{"formula": "orthorhombic Ta₂NbCN₂", "sg": "Imm2", "xc": "rev-vdW-DF2", "density of states within about 0.4 eV of the Fermi level [states/eV per atom]": 0.252}
{"formula": "hexagonal Cr₄Al₂₃", "sg": "P6₃/mmc", "xc": "PBEsol", "density of states within about 0.4 eV of the Fermi level [states/eV per atom]": 0.505, "shear modulus (Hill average) [GPa]": 59.62, "Young's modulus (Hill average) [GPa]": 150.8, "elastic constant C11 [GPa]": 189.7, "elastic constant C12 [GPa]": 62.39, "elastic constant C13 [GPa]": 61.25}
{"formula": "monoclinic MoWNi₄Si₆", "sg": "Pm", "xc": "BLYP", "density of states within about 0.4 eV of the Fermi level [states/eV per atom]": 0.301, "energy of mixing from MoNi2Si3 and WNi2Si3 in the Pmc21 structure [meV/atom]": -0.133}
{"formula": "4Hb-TaS2", "sg": "P63/mmc", "xc": "vdW-DF3-opt1", "density of states within about 0.4 eV of the Fermi level [states/eV per atom]": 0.521}
{"formula": "orthorhombic TiHf₂NbO₈", "sg": "Pmm2", "xc": "r²SCAN+SOC", "density of states within about 0.4 eV of the Fermi level [states/eV per atom]": 0.150}
{"formula": "cubic Ti₆Rh₇Al₁₆", "sg": "Fm3̄m", "case": "hafnium substituting for titanium (HfTi), 1 out of 6", "xc": "r²SCAN", "density of states within about 0.4 eV of the Fermi level [states/eV per atom]": 0.524}
{"formula": "TiW3", "sg": "R-3m", "case": "Re substituting for W, 1 in 24", "xc": "r²SCAN", "density of states within about 0.4 eV of the Fermi level [states/eV per atom]": 0.762}
{"formula": "rhombohedral Ca₂Mg₃Zn", "sg": "R3̄m", "case": "neutral oxygen at an interstitial site (Oᵢ), 24-atom simulation cell", "xc": "HSE06", "density of states within about 0.4 eV of the Fermi level [states/eV per atom]": 0.469}